Calculated properties

a-ZrHfAlOxNy (Zr:Hf:Al = 69:24:7, O:N = 50:50) was studied in r²SCAN+rVV10 (remark: a learned potential made the glass), where its vibrational entropy at 300 K equals 2.27 k_B per atom and its zero-point energy equals 69.7 meV/atom.
a-Al0.67Ba0.33O1.335 was studied in r²SCAN+rVV10 (remark: a learned potential made the glass), where its vibrational entropy at 300 K equals 2.36 k_B per atom and its zero-point energy equals 76.5 meV/atom.
a-Ge0.34Sb0.34Se0.32 was studied in r²SCAN+rVV10 (remark: a learned potential made the glass), where its vibrational entropy at 300 K equals 5.05 k_B per atom and its zero-point energy equals 24.3 meV/atom.
a-Si-B (40 at.% B, balance Si, mass density 2.215 g cm⁻³) was studied in r²SCAN+rVV10 (remark: a learned potential made the glass), where its vibrational entropy at 300 K equals 1.92 k_B per atom and its zero-point energy equals 78.2 meV/atom.
amorphous Ta59Nb23Al18 was studied in r²SCAN (remark: a learned potential made the glass; some cells are partly ordered), where its vibrational entropy at 300 K equals 4.37 k_B per atom and its zero-point energy equals 29.7 meV/atom.
Within r²SCAN+rVV10, a-Si0.67B0.19Al0.08Ca0.06O1.805 (remark: a learned potential made the glass) is found to have a vibrational entropy at 300 K of 1.72 k_B per atom and a zero-point energy of 106 meV/atom.
Within r²SCAN+rVV10, a-Si0.43Y0.26Zr0.24B0.07O1.835 (remark: a learned potential made the glass) is found to have a vibrational entropy at 300 K of 2.03 k_B per atom and a zero-point energy of 86.3 meV/atom.
amorphous Ga22Te53S25 was studied in r²SCAN+rVV10 (remark: a learned potential made the glass; the alloy has partly unmixed), where its vibrational entropy at 300 K equals 5.02 k_B per atom and its zero-point energy equals 27.2 meV/atom.
a-Al0.8La0.2O1.5 was studied in r²SCAN+rVV10 (remark: a learned potential made the glass), where its vibrational entropy at 300 K equals 1.91 k_B per atom and its zero-point energy equals 83.2 meV/atom.
Within r²SCAN+rVV10, a-In0.42Zn0.33Sn0.25O1.46 (remark: a learned potential made the glass) is found to have a vibrational entropy at 300 K of 2.66 k_B per atom and a zero-point energy of 61.5 meV/atom.
Within r²SCAN+rVV10, a-Ta0.62Al0.27Ba0.11O2.065 (remark: a learned potential made the glass) is found to have a vibrational entropy at 300 K of 2.39 k_B per atom and a zero-point energy of 74.3 meV/atom.
a-Ga0.28Ge0.08Si0.2Se0.44 was studied in r²SCAN+rVV10 (remark: a learned potential made the glass), where its vibrational entropy at 300 K equals 4.13 k_B per atom and its zero-point energy equals 34.6 meV/atom.
a-SiMgOxNy (Si:Mg = 93:7, O:N = 18:82) was studied in r²SCAN+rVV10 (remark: a learned potential made the glass), where its vibrational entropy at 300 K equals 1.29 k_B per atom and its zero-point energy equals 109 meV/atom.
a-B–N (60 at.% B and 40 at.% N, mass density 2.316 g cm⁻³) was studied in r²SCAN+rVV10 (remark: a learned potential made the glass), where its vibrational entropy at 300 K equals 0.865 k_B per atom and its zero-point energy equals 139 meV/atom.
a-Nb0.55Ga0.45O2.05 was studied in r²SCAN+rVV10 (remark: a learned potential made the glass), where its vibrational entropy at 300 K equals 2.37 k_B per atom and its zero-point energy equals 72.2 meV/atom.
Within r²SCAN+rVV10, a-In0.15Te0.08Se0.77 (remark: a learned potential made the glass) is found to have a vibrational entropy at 300 K of 5.35 k_B per atom and a zero-point energy of 22.9 meV/atom.